Compound; Space group; Case; Functional; Remark; Result
Y3ScS6 (yttrium scandium sulfide); P21/m; -; DFT (r2SCAN); -; distance to the next valence band 0.34 eV
CaAg2S2 (calcium silver sulfide); P-3m1; under an applied pressure of 20 GPa; hybrid DFT (HSE06); -; change in volume -18.31 %
intermetallic Ta4MoIr5; P4/mmm; -; DFT (r2SCAN); -; states at the Fermi level 0.70 per eV per atom
Ni5Cu2Ga; I4/mmm; -; DFT (r2SCAN); -; volume 11 Å³/atom
Cs2Yb2BiAs (cesium ytterbium bismuth arsenide); P4mm; -; r2SCAN+rVV10; -; volume 39 Å³/atom
ZrAl2Si (zirconium aluminum silicide); I-4m2; -; DFT (r2SCAN); -; "wavelength (dip in reflectance) 480 nm; reflectance (dip in reflectance) 52 %"
Ca3Ag2Zn2P4; P-3m1; -; hybrid DFT (HSE06); -; lowest optical phonon at the zone centre (negative if imaginary) 57.79 cm⁻¹
intermetallic NbZn2Ga; P4/mmm; -; DFT (r2SCAN); -; lowest optical phonon at the zone centre (negative if imaginary) 149.6 cm⁻¹
YCuO2 (11-20) (P63/mmc) with a Cr (100) (Im-3m) overlayer; -; -; r2SCAN+rVV10 with HSE06 band edges; this method failed a lab check: a barrier's change between two metals on one substrate; "electron barrier 1.94 eV; hole barrier 1.99 eV"
intermetallic Ni2NbGa; P63/mmc; -; DFT (r2SCAN); -; states at the Fermi level 0.59 per eV per atom
CuGeF4; C2/c; with the lattice vectors of MnGeF4; DFT (r2SCAN); -; largest spin moment on one atom 0.747 μB
LiBaSb (lithium barium antimonide); P-6m2; -; rev-vdW-DF2; -; lowest optical phonon at the zone centre (negative if imaginary) 77.24 cm⁻¹